formula  space group  system  functional  γ$_{surf}$ [J/m^2]
tetragonal GaNdSb$_{2}$ (110) surface  I$\bar{4}$2d, #122  -  r²SCAN  0.72
orthorhombic Hg$_{2}$Nb$_{2}$O$_{7}$ (110) surface  Ima2, #46  -  r²SCAN  0.90
Ca2Cu2Ag  Cmmm  (010) surface  r²SCAN  0.74
tetragonal BaS$_{3}$ (100) surface  P$\bar{4}$2$_{1}$m, #113  S termination above BaS  r2SCAN+rVV10  0.59
Zn2GeSe4  I-42m  (102) surface  r²SCAN  0.46
Dy3GaSn4  P-6  (11-20) surface  r²SCAN  0.80
Sc4Ag2CuAl  R-3m  (11-20) surface, 9.5 Å film  GGA-PBEsol  1.31
tetragonal HfInRh$_{2}$ (213) surface  I4/mmm, #139  -  r²SCAN  1.90
monoclinic O$_{4}$TiZn$_{2}$ (11$\bar{1}$) surface  C2/m, #12  -  r²SCAN  0.88
orthorhombic BiO$_{4}$Sc (010) surface  Cmmm, #65  -  r²SCAN  0.71
rhombohedral BiErTe$_{3}$ (01$\bar{1}$8) surface  R3m, #160  -  r2SCAN+rVV10  0.49